| formula | symmetry | functional | remark | result |
|---|---|---|---|---|
| monoclinic Ag₅Sn | C2/m, no. 12 | GGA-PBEsol | - | volume of the conventional unit cell (12 atoms) 211.2 Å³ |
| hexagonal NbFeSb | P6₃mc, no. 186 | GGA-PBEsol | - | cell volume (6 atoms) 99.51 Å³ |
| hexagonal CrPS₃ | P6₃, no. 173 | GGA-PBE | - | volume of the unit cell 196.0 Å³; number of atoms in the cell 10; volume per atom 19.60 Å³ |
| monoclinic MoSe₃ | P2₁/c, no. 14 | HISS | - | volume of the conventional unit cell 708.1 Å³; number of atoms in the cell 32 |
| monoclinic CoAu₆In₂ | C2/m, no. 12 | SevenNet-l3i5 (machine-learned potential) | doubtful: it relaxed to a cell whose proportions differ from the given one's by over 8% | volume of the conventional unit cell (Z = 2) 326.7 Å³ |
| trigonal RbLiCrO₄ | P31c, no. 159 | r²SCAN | - | cell volume (Z = 2) 230.1 Å³ |
| La4Re6O19 | I23 | r²SCAN | - | volume of the unit cell 742.4 Å³; number of formula units Z 2 |
| LiH5TeO6 | P1 | r2SCAN+rVV10 | - | volume of the conventional unit cell (13 atoms) 107.1 Å³ |
| Fe6NiPt | P4/mmm | GGA-PBEsol | - | cell volume V 94.44 Å³; number of atoms in the cell 8 |
| Cs2SiI4 | Fmm2 | r2SCAN+rVV10 | - | conventional cell volume (Z = 4) 1268 Å³ |
| rhombohedral Bi₂CrFeO₆ | R3, no. 146 | PBE+U | - | unit cell volume (hexagonal axes, Z = 3) 380.4 Å³ |
| B20 MnSi | P2₁3, no. 198 | GGA-PBEsol | - | unit-cell volume 90.13 Å³; number of atoms in the cell 8 |